With r2SCAN meta-GGA, we obtain for LaYMgTeSe$_3$ [Pnma, #62] a cell volume of 891.0 Å³ and a number of formula units Z of 4.
Calculations on Al$_8$Ti$_8$Ta$_5$Nb$_3$O$_{48}$ [Cm, #8] with r2SCAN meta-GGA yield a cell volume (144 atoms) of 1489 Å³ and a volume per atom of 10.34 Å³.
Calculations on Ge$_2$STe [Cm, #8] with DFT (PBEsol) yield a cell volume (8 atoms) of 180.8 Å³ and a volume per atom of 22.60 Å³.
Calculations on Ni(BF$_4$)F [P4/n, #85] with r²SCAN+U+rVV10 yield a cell volume (14 atoms) of 148.0 Å³.
Calculations on scheelite-type BaMoO4 [I41/a] with r²SCAN+U yield a cell volume (24 atoms) of 402.5 Å³ and a volume per atom of 16.77 Å³.
With PBE+D3(BJ), we obtain for Sn$_3$S$_4$Se$_2$ [Cm, #8] a cell volume (Z = 2) of 424.0 Å³.
With DFT (PBEsol), we obtain for Rh$_3$IrAl$_4$ [P4/mmm, #123] a cell volume of 105.5 Å³ and a number of atoms in the cell of 8.
With HSE06 hybrid DFT, we obtain for Zn2STe [I-42d] a cell volume (16 atoms) of 385.3 Å³ and a volume per atom of 24.08 Å³.